Ga5AuTe8 (P-42m, #111), temperature: 300
functional: r2SCAN+rVV10
Tr(κL)/3 of the isotopically pure material at 300 K (BTE, r2SCAN functional): 1.42 W/m-K
relative weight of four-phonon processes in the scattering of heat-conducting phonons at 300 K (r2SCAN Boltzmann transport): 15.2 %
phonon MFP at 50% of cumulative κL at 300 K from the Boltzmann transport equation with r2SCAN: 16.7 nm